DFT results

Task: estimate the LDA result for RbAs in Cmcm (in the CsAs lattice).
Answer: N(E) within ~0.2 eV of E_F 0.370 states/eV per atom

Q: What does r2SCAN+U give for PuTlKBr6 in P-31c?
A: The Pu-projected spin moment magnitude from a calculation with spin-orbit coupling is 3.83 μ_B and the spin contribution to the total magnetic moment with SOC is 3.86 μB per formula unit.